Simulation summary

Calculations on RbSrCrO4 (P21/m, monoclinic) with r2SCAN+U yield an electron band mass of 4.70 m₀.
Calculations on C5H4N2O4Zn (P21/c, monoclinic) with r2SCAN+rVV10 yield an electron band mass of 15.00 m₀.
With PBE0, we obtain for a pair made of the O interstitial and the O interstitial (O_i–O_i) in β-silicon nitride (P63/m, hexagonal) (remark: O_i–O_i can rearrange into a lower defect) an acceptor ionization energy (0/−1) of 2.35 eV and a (−1/−2) CTL above the VBM of 2.89 eV.
With rigid-ion Morse (force field), we obtain for 9R-BaGeO3 (R-3m) (remark: without LO-TO splitting) a highest Γ-point phonon frequency of 882 cm-1.
Calculations on Be3Sb2P4 (R3m, rhombohedral) with r2SCAN+rVV10 yield an average volume per atom of 19 Å³/atom.
With r²SCAN, we obtain for lithium hexafluorosilicate (P42/mnm, tetragonal) an average volume per atom of 9 Å³/atom.
With r²SCAN, we obtain for Cs2Mo3O9(TeO3) (P63, hexagonal) an average Bader volume of Cs of 35.9 Å³, an average Bader volume of Mo of 8.9 Å³, an average Bader volume of Te of 17.3 Å³ and an average Bader volume of O of 14.8 Å³.
With r²SCAN, we obtain for NbCoPt6 (C2/m, monoclinic) a magnetization M of 0.3 μB per atom.
Calculations on MoNi4Pd2 (P1) with r²SCAN yield a NN Ni–Ni separation of 2.45 Å, a Mo–Ni nearest-neighbor distance of 2.47 Å and a Ni–Pd nearest-neighbor distance of 2.53 Å.
Calculations on NaC2O2 (C2/m, monoclinic) with PBEsol yield a minimum optical phonon frequency ω_min at the Γ point (imaginary modes negative) of 82.44 cm-1, a mean clamped-ion dielectric constant of 2.651 and a static refractive index n(0) averaged over directions of 1.628.
Calculations on RuRhPd (P4/nmm) with r²SCAN yield a CIELAB lightness of 91, a color coordinate a* of 0.00, a colour coordinate b* of 3 and a chroma C* of 3.
With SevenNet-l3i5 (machine-learned potential), we obtain for ordered Cs0.75Rb0.25BrF (Amm2, orthorhombic) an aggregate shear-wave velocity VS of 1.226 km/s and a ΘD (elastic) of 128.8 K.
With r2SCAN+rVV10, we obtain for CsZnP (P63/mmc) a magnetization M of 0.0 μB per atom.
With r²SCAN, we obtain for Na2LiZnCl5 (Cmc21, orthorhombic) an average Bader volume of Na of 10.0 Å³, an average Bader volume of Li of 3.8 Å³, an average Bader volume of Zn of 11.8 Å³ and an average Bader volume of Cl of 31.8 Å³.
With r²SCAN, we obtain for Ag6Ga (R-3m, rhombohedral) a CIELAB lightness of 91, a color coordinate a* of 2, a colour coordinate b* of 15 and a chroma C* of 15.
With r2SCAN+rVV10, we obtain for Ni3GaTe2 (P63/mmc) a resistivity–mean free path product along the worst axis of 77.1 ×10⁻¹⁶ Ω m².
Calculations on a Li2Ca3Zn2P4(001) slab (C2/m, monoclinic) with r²SCAN (remark: on (001), next to Ca and P) yield a r²SCAN barrier height Eb for dissociative chemisorption of gaseous H2 of 0.442 eV, a H2 dissociation barrier relative to the adsorbed molecule at the r2SCAN level of 0.52 eV, a transition-state (TS) energy for H2 splitting at the r2SCAN level of 0.44 eV and an EFS(H2 dissociation, adjacent fragments, r²SCAN) of 0.40 eV.
Calculations on glassy silicon scandium oxide (Sc/(Si+Sc) = 0.19) with r²SCAN (remark: a learned potential made the glass) yield a formation energy per atom (ΔEf) of -3.013 eV atom⁻¹.
With r²SCAN, we obtain for Sc5Sn3 (P63/mcm, hexagonal) a density of states at the Fermi level of 0.62 per eV per atom.
Calculations on Ba3YB24 (P4/mmm, tetragonal) with r²SCAN yield an unscreened free-carrier plasma energy ħω_p of 2.71 eV, a minimum Drude plasma frequency over polarization directions of 1.54 eV, a lowest plasmon energy of 1.11 eV, a width of the transparency window above the plasmon of 0.99 eV, a solar absorptance of an opaque sample of 69 % and a light transmittance τv of a 10 nm layer of 69 %.
Calculations on Cs4HClF2 (P2/m, monoclinic) with r2SCAN+rVV10 yield a calculated minimum vertical gap between the valence and conduction bands of 3.66 eV.
Calculations on ZrTa3Sn2 (Fmm2, orthorhombic) with PBEsol yield a ΔEf of 0.1 eV atom⁻¹.
With r²SCAN, we obtain for BaCu4Ge2 (R-3m) a ΔEf of -0.2 eV atom⁻¹.
With r2SCAN with HSE06 band edges, we obtain for substitutional Li on the Sr site (Li_Sr) in SrSi7P10 (P1, triclinic) (under the most favorable growth conditions for the defect) an energy of formation for net charge +1 with the electron chemical potential at the VBM of 1.10 eV, an energy of formation for net charge 0 with the electron chemical potential at the VBM of 1.33 eV and an energy of formation for net charge -1 with the electron chemical potential at the VBM of 1.81 eV.